{"formula": "Hf5Ga3 on GaN(000-1)", "xc": "r2SCAN with HSE06 band edges", "remark": "this method failed its lab check", "Schottky barrier to the conduction band [eV]": 0.48, "Schottky barrier to the valence band [eV]": 2.68}
{"formula": "Sc₄TiPt₅", "sg": "P4/mmm, No. 123", "xc": "DFT-r2SCAN", "bare Drude plasma energy [eV]": 5.53, "smallest eigenvalue of the unscreened plasma frequency tensor [eV]": 3.70, "position of the lowest plasmon resonance [eV]": 12.09, "−ε1/ε2 at 633 nm": 0.93, "solar absorptance of an opaque sample [%]": 35, "VLT (10 nm film) [%]": 55}
{"formula": "Sr3NiTa2O9", "sg": "P-3m1", "xc": "DFT-HSE06", "computed min. direct gap [eV]": 4.93, "computed band gap including spin-orbit coupling [eV]": 4.62}
{"formula": "Cr₃Rh", "sg": "Pm3̄n, No. 223", "case": "(110) surface, outermost layer half a plane of Rh, subsurface Cr", "xc": "DFT-r2SCAN", "γ_avg [J/m²]": 2.24, "average of the principal surface stresses (mean of both faces, tension positive) [N/m]": 0.7}
{"formula": "ScCu₂Zn₉", "sg": "P6/mmm, No. 191", "xc": "DFT-r2SCAN", "bare Drude plasma energy [eV]": 5.71, "smallest eigenvalue of the unscreened plasma frequency tensor [eV]": 5.14, "position of the lowest plasmon resonance [eV]": 12.21, "−ε1/ε2 at 633 nm": 0.40, "solar absorptance of an opaque sample [%]": 30, "VLT (10 nm film) [%]": 16}
{"formula": "Rh₂CuGa", "sg": "Fm3̄m, No. 225", "xc": "DFT-r2SCAN", "remark": "metallic, and in good metals electrons carry most of the heat", "electronic thermal conductivity LσT at room temperature (Wiedemann–Franz) [W/(m K)]": 110, "B/G ratio": 2.58, "vl [km s⁻¹]": 5.52, "transverse acoustic velocity [km s⁻¹]": 2.79, "mean sound speed [km s⁻¹]": 3.13, "θD [K]": 395, "glass limit of κ_lat [W/(m K)]": 1.1}
{"formula": "PbS2", "case": "(010) film, about 10 Å thick, with Ge for the outermost Pb", "xc": "rMS-RPBEl", "IP [eV]": 4.47}
{"formula": "Ta3Ga2", "sg": "P4/mbm", "case": "(110) surface, ending in Ta2Ga2 over Ga", "xc": "DFT-r2SCAN", "work function Φ [eV]": 4.58}
{"formula": "Rb₃Cr₂Cl₇", "sg": "I4/mmm, No. 139", "xc": "r2SCAN+U+rVV10", "4p-projected electron count per Rb site in the occupied bands": 6.0, "mean energy of the filled rubidium 4p states measured from the Fermi level [eV]": -11.29, "3d-projected electron count per Cr site in the occupied bands": 4.6, "mean energy of the filled chromium 3d states measured from the Fermi level [eV]": -2.55, "3p-projected electron count per Cl site in the occupied bands": 5.6, "mean energy of the filled chlorine 3p states measured from the Fermi level [eV]": -4.22}
{"formula": "Sc₂IrPt", "sg": "P4/mmm, No. 123", "xc": "DFT-r2SCAN", "3d-projected electron count per Sc site in the occupied bands": 1.8, "mean energy of the filled scandium 3d states measured from the Fermi level [eV]": -3.14, "5d-projected electron count per Ir site in the occupied bands": 8.1, "mean energy of the filled iridium 5d states measured from the Fermi level [eV]": -3.00, "5d-projected electron count per Pt site in the occupied bands": 9.0, "mean energy of the filled platinum 5d states measured from the Fermi level [eV]": -3.99}
{"formula": "Sc₃Mg₄In", "sg": "Immm, No. 71", "xc": "DFT-r2SCAN", "Drude plasma frequency [eV]": 2.81, "root mean square (RMS) electron velocity on the Fermi surface [×10⁵ m/s]": 3.42, "electrical resistivity times electron MFP [×10⁻¹⁶ Ω m²]": 24.0, "ωp,min [eV]": 2.06, "maximum plasma frequency [eV]": 3.82, "resistivity × MFP along the best axis [×10⁻¹⁶ Ω m²]": 15.0}
{"formula": "C₁₉H₁₄IN", "sg": "P1̄, No. 2", "xc": "r2SCAN+rVV10", "average net Bader charge per C atom [e]": 0.03, "average net Bader charge per H atom [e]": 0.05, "average net Bader charge per N atom [e]": -1.37, "average net Bader charge per I atom [e]": 0.10}
{"formula": "La₅RuAg₄", "sg": "P4/mmm, No. 123", "xc": "DFT-r2SCAN", "4d-projected electron count per Ag site in the occupied bands": 9.7, "mean energy of the filled silver 4d states measured from the Fermi level [eV]": -5.09}
{"formula": "Cu₆TiGeS₈", "sg": "F4̄3m, No. 216", "xc": "DFT-r2SCAN", "remark": "metallic, and in good metals electrons carry most of the heat", "B/G ratio": 3.79, "vl [km s⁻¹]": 5.18, "transverse acoustic velocity [km s⁻¹]": 2.29, "mean sound speed [km s⁻¹]": 2.58, "θD [K]": 292, "glass limit of κ_lat [W/(m K)]": 0.79}
{"formula": "NiPd₂Cu₆", "sg": "C2/m, No. 12", "xc": "DFT-r2SCAN", "bulk modulus [GPa]": 171}
{"formula": "BaNi₃Si₂", "sg": "C2/m, No. 12", "xc": "DFT-r2SCAN", "average net Bader charge per Ba atom [e]": 1.20, "average net Bader charge per Ni atom [e]": -0.41, "average net Bader charge per Si atom [e]": 0.01}
{"formula": "Sr4ZnFe3O12", "sg": "Im-3m", "xc": "DFT-HSE06", "largest unsigned sphere-projected magnetic moment among iron sites [Bohr magnetons]": 3.09}
{"formula": "C₂₂H₂₀CdN₆O₁₀", "sg": "P1̄, No. 2", "xc": "r2SCAN+rVV10", "average net Bader charge per Cd atom [e]": 1.37, "average net Bader charge per C atom [e]": 0.59, "average net Bader charge per O atom [e]": -1.25, "average net Bader charge per N atom [e]": -1.33, "average net Bader charge per H atom [e]": 0.31}
{"formula": "SrTi₂SnO₆", "sg": "Amm2, No. 38", "xc": "DFT-r2SCAN", "volume per atom [Å³/atom]": 13.4}
{"formula": "ScInN₂", "sg": "Pmn2₁, No. 31", "case": "2/2 superlattice", "xc": "DFT-r2SCAN", "hole conductivity effective mass (directional harmonic mean) [m_0]": 1.082, "G_VRH [GPa]": 49.19, "modulus of elasticity (Hill average) [GPa]": 132.4, "Poisson's ratio from the Hill-averaged bulk and shear moduli": 0.346, "longitudinal sound velocity vl (polycrystalline) [km s⁻¹]": 6.354, "speed of sound (shear waves, polycrystal) [km s⁻¹]": 3.083}
{"formula": "Ba₄Cu₃SnO₉", "sg": "Pm3̄n, No. 223", "case": "absolute temperature 300 K", "xc": "DFT-r2SCAN", "median mean free path of heat carriers [nm]": 26, "median group velocity of heat-carrying phonons [km s⁻¹]": 2.7, "median lifetime of heat-carrying phonons [ps]": 7.3}
{"formula": "rhombohedral Ni₃Se₂(101̄1) contact to cubic Gd₂O₃(110)", "xc": "r2SCAN+rVV10 with HSE06 band edges", "remark": "this method failed a lab check: a barrier's change between two metals on one substrate; 4f levels left out", "Schottky barrier to the conduction band [eV]": 2.71, "Schottky barrier to the valence band [eV]": 2.69}
{"formula": "CaHfCu4Al2", "sg": "P-6m2", "xc": "DFT-r2SCAN", "average interband contribution to Im(ε) in the 800–2500 nm range": 27}
{"formula": "MgHf₄Se₈", "sg": "C2/m, No. 12", "xc": "DFT-r2SCAN", "N(EF) with SOC [per eV per atom]": 0.33}
{"formula": "CeTcMnSi₂", "sg": "I4̄m2, No. 119", "xc": "DFT-r2SCAN", "reflectivity at 450 nm [%]": 46, "reflectivity at 550 nm [%]": 52, "reflectivity at 633 nm [%]": 54, "reflectivity at 650 nm [%]": 55}
{"formula": "Ga2Po5", "sg": "I4/m", "xc": "r2SCAN+rVV10", "hole eff. mass (ab plane) [m_0]": 0.25, "hole effective mass along the c axis [m_0]": 1.6}
{"formula": "ScAl₂MoO₆", "sg": "R3̄m, No. 166", "xc": "r2SCAN+U", "shear modulus [GPa]": 99, "Young's modulus of elasticity [GPa]": 256}
{"formula": "FrAgGeF₆", "sg": "P312, No. 149", "xc": "DFT-r2SCAN", "absolute value of the nuclear quadrupole coupling constant of germanium [MHz]": 0.361, "highest Ge NQR frequency [MHz]": 0.060, "Vzz(F) [×10²¹ V/m²]": 12.8, "EFG asymmetry (F)": 0.24}
{"formula": "Ag₃ClF₄", "sg": "Cc, No. 9", "xc": "DFT-r2SCAN", "site-projected magnetic moment of Cl [Bohr magnetons]": -0.09}
{"formula": "SrLa2SnO6", "sg": "R3", "xc": "HSEsol+SOC", "computed lowest direct band-gap energy E_dir [eV]": 5.549}
{"formula": "Li₄AgAl", "sg": "Immm, No. 71", "xc": "DFT-r2SCAN", "imaginary part of the interband dielectric function at 3 eV": 3.0, "imaginary part of the interband dielectric function at 5 eV": 3.4}
{"formula": "CaPtIn2", "sg": "Cmcm", "xc": "DFT-r2SCAN", "net magnetic moment μ [Bohr magnetons per atom]": 0.00}